| formula | space group | method | remark | result |
|---|---|---|---|---|
| Cs₂Ge₂S₂Se₂Sr | C2/m, no. 12 | r2SCAN | doubtful | static dielectric constant ε0 12.9 |
| Au₄BiY | F-43m, no. 216 | r2SCAN | - | percentage of solar radiation absorbed by an opaque slab 39 %; fraction of daylight transmitted by a 10-nm-thick film 16 %; interband ε2 averaged over 800–2500 nm 48 |
| I4/mcm Ta2Ni(110) on Aea2 Si2CN4(100) | - | r²SCAN+rVV10 with HSE06 band edges | this method failed a lab check: a barrier's change between two metals on one substrate | Schottky barrier to the conduction band 3.18 eV; Schottky barrier to the valence band 2.59 eV |
| PdPt₃Sb₂ | C2/m, no. 12 | r2SCAN | - | reflectance at a wavelength of 450 nm 51 %; reflectance at a wavelength of 550 nm 55 %; reflectance at a wavelength of 633 nm 60 %; reflectance at a wavelength of 650 nm 60 % |
| Zn0.5625Cd0.4375Se0.375Te0.625/InAs on InAs(110) | - | HSE06+SOC | this method failed a lab check: barrier for electrons | conduction band offset ΔEc (positive if lower in Zn₀.₅₆₂₅Cd₀.₄₃₇₅Se₀.₃₇₅Te₀.₆₂₅) -0.854 eV |
| CaPd2GaSi | P4/nmm | r2SCAN | - | Ca-site Vzz 1.16 ×10²¹ V/m²; asymmetry parameter η of the Ca EFG tensor 0.00; magnitude of the Ca quadrupole coupling constant 1.14 MHz; Ca NQR frequency ν_NQR (highest line) 0.245 MHz; Ga-site Vzz -3.40 ×10²¹ V/m²; asymmetry parameter η of the Ga EFG tensor 0.00 |
| Sc₅Y | R32, no. 155 | r2SCAN | - | NN Sc–Sc separation 3.28 Å; minimum Y–Sc interatomic distance 3.34 Å |
| MgO₄Ti₂ | P4₁, no. 76 | r²SCAN+U | - | formation energy from the elements -3.13 eV per atom |